orthorhombic Na2HgSe2 [No. 72] by r2SCAN+rVV10 → density 5.22 g/cm³, cohesive energy 2.52 eV/atom
zinc-blende indium phosphide [No. 216] by WC → hole mass (harmonic mean over directions) 0.110 m_e; vs observed: hole mass 0.64 m_e (density-of-states)
layered LiRhO2 [No. 166], -0.8% uniaxial strain along [11-20] by DFT-PBEsol → lowest optical phonon at the zone centre (negative if imaginary) 136.3 cm⁻¹
tetragonal Pb2TeS [No. 123] by PET-OMAD-S (machine-learned potential) (remark: doubtful: the cell and its end members may not have kept one structure) → energy of mixing from PbTe and PbS in the Fm-3m structure 78.81 meV/atom